* V3Ti2Mn3O12 (space group No. 1): r²SCAN+rVV10 cell volume (20 atoms) 205.8 Å³, volume per atom 10.29 Å³
* NaKAsH (space group No. 156): PBEsol cell volume 95.13 Å³, number of formula units Z 1, volume per atom 23.78 Å³
* 1T-TiS2 (space group No. 164): r²SCAN+rVV10 cell volume (3 atoms) 57.84 Å³
* Zn6Co6La (space group No. 71): r²SCAN cell volume (Z = 2) 363.5 Å³
* Ba11SnO12 (space group Cm): PBEsol cell volume 980.6 Å³, number of formula units Z 2
* SnPb3Se2Te2 (space group Cmmm): MACE-MPA-0 (machine-learned potential) cell volume 517.6 Å³, number of formula units Z 2
* Hg2TlKCl8 (space group No. 2): r²SCAN+rVV10 cell volume 340.1 Å³, number of atoms in the cell 12
* Cd3Pb5O8 (space group Imm2): PBEsol cell volume 616.6 Å³, number of formula units Z 2
* Rh2BaGe2 (space group No. 139): PBEsol cell volume (10 atoms) 204.5 Å³
* AuTlI3 (space group No. 14): r²SCAN+rVV10 cell volume (Z = 4) 733.6 Å³
* CsCl-type AlCe: r²SCAN cell volume (Z = 1) 51.18 Å³, volume per atom 25.59 Å³
* GaIr3Y2 (space group No. 166): r²SCAN cell volume (hexagonal axes) 321.1 Å³, number of formula units Z 3, volume per atom 17.84 Å³
* Sr2ZrTiO6 (space group I4/m): r²SCAN+rVV10 cell volume (20 atoms) 256.0 Å³
* Nb2Ti2Te (space group No. 129): r²SCAN+rVV10 cell volume 197.7 Å³, number of atoms in the cell 10, volume per atom 19.77 Å³
* Sn2GeSi (space group No. 25): PBEsol cell volume 110.7 Å³, number of formula units Z 1
* Y3P2Te (space group P63/mmc): r²SCAN+rVV10 cell volume (12 atoms) 296.0 Å³